First-principles data

Q: What does DD-RSH-CAM give for Va_O in alpha-vanadium pentoxide (reduced coordinates (0.25, 0.1, 0.49), position 4e) (remark: further charges may be stable)?
A: The double donor level (2+/+) below E_c is 3.17 eV.

Task: estimate the DFT-HSE06 result for Vac_Zn in In2 Se3 Te1 Zn1 (P1).
Answer: transition level (2+/0) below E_c 1.59 eV, acceptor level (0/-) above E_v 0.58 eV, acceptor level (0/-) below E_c 1.08 eV, double acceptor level (-/2-) above E_v 0.87 eV and double acceptor level (-/2-) below E_c 0.79 eV